{"compound": "danburite (CaSi2B2O8)", "method": "DD-r2SCANH", "calculated band-gap energy [eV]": 9.90}
{"compound": "Mn2WB4", "space_group": "Immm", "method": "MS-PBEl", "calculated band-gap energy [eV]": 0.00}
{"compound": "GaZnCsAs2", "space_group": "C2/m", "method": "DFT-HSE06", "calculated band-gap energy [eV]": 0.96}
{"compound": "Ir4TaY2Ge3", "space_group": "P-4m2", "method": "DFT-r2SCAN", "calculated band-gap energy [eV]": 0.00}
{"compound": "PtCuAl4", "space_group": "C2/m", "system": "(100) surface, 20.2 Å film", "method": "DFT-HSE06", "calculated band-gap energy [eV]": 0.00}
{"compound": "MgC2S2O6F6", "space_group": "R-3", "method": "GW (G₀W₀@r2SCAN)", "calculated band-gap energy [eV]": 11.28}
{"compound": "MnLaSb2", "space_group": "P4/nmm", "method": "DFT-HSE06", "calculated band-gap energy [eV]": 0.00}
{"compound": "WVTa4", "space_group": "Pmmm", "system": "2 + 2 superlattice", "method": "r2SCAN+D3(BJ)-ATM", "calculated band-gap energy [eV]": 0.00}
{"compound": "Bi2Ti2Na2O", "space_group": "I4/mmm", "method": "DFT-r2SCAN", "calculated band-gap energy [eV]": 0.00}
{"compound": "LaNiSn2", "space_group": "Cmcm", "method": "PBEsol+DMFT", "calculated band-gap energy [eV]": 0.00}
{"compound": "CsRbWS4", "space_group": "P21/m", "method": "DFT-HSE06", "calculated band-gap energy [eV]": 3.00}
{"compound": "CsBeAs", "space_group": "P-6m2", "method": "DFT-HSE06", "calculated band-gap energy [eV]": 1.41}
{"compound": "SnMn2Cs3Br9", "space_group": "P-3m1", "method": "DFT-HSE06", "calculated band-gap energy [eV]": 2.95}
{"compound": "BaCuP2O7", "space_group": "P-1", "method": "DFT-HSE06", "calculated band-gap energy [eV]": 4.32}
{"compound": "Al3Co2", "space_group": "I4/mmm", "method": "DFT-HSE06", "calculated band-gap energy [eV]": 0.00}
{"compound": "MnGeP2 chalcopyrite", "method": "vdW-DF-cx", "calculated band-gap energy [eV]": 0.33}
{"compound": "KGaSiS4", "space_group": "I-4", "method": "vdW-DF2", "calculated band-gap energy [eV]": 2.50}
{"compound": "Cr15Ta16MoO88", "space_group": "R3m", "method": "DFT-HSE06", "calculated band-gap energy [eV]": 3.16}
{"compound": "AgInMoO5", "space_group": "C2/c", "method": "DFT-HSE06", "calculated band-gap energy [eV]": 3.04}
{"compound": "Ru2TaMg", "space_group": "P4/mmm", "method": "optPBE-vdW", "calculated band-gap energy [eV]": 0.00}
{"compound": "GaSr4Sb4", "space_group": "P4_2/nmc", "method": "DFT-HSE06", "calculated band-gap energy [eV]": 0.00}
{"compound": "CsTlTiO3", "space_group": "Cmcm", "method": "DFT-HSE06", "calculated band-gap energy [eV]": 4.04}
{"compound": "Li3USn2Te6", "space_group": "C2/m", "method": "DFT-HSE06", "calculated band-gap energy [eV]": 0.00}
{"compound": "ZnTmNaS3", "space_group": "R3m", "method": "DFT-HSE06", "remark": "4f levels left out", "calculated band-gap energy [eV]": 3.16}